DFT results

Task: estimate the r²SCAN+rVV10 result for TlNdS$_{2}$ (R-3m).
Answer: root-mean-square displacement of thallium along the c axis at 298 K 0.150 Å, rms displacement of Tl perpendicular to c at 298 K 0.150 Å, root-mean-square displacement of neodymium along the c axis at 298 K 0.108 Å, rms displacement of Nd perpendicular to c at 298 K 0.084 Å, root-mean-square displacement of sulfur along the c axis at 298 K 0.102 Å and rms displacement of S perpendicular to c at 298 K 0.099 Å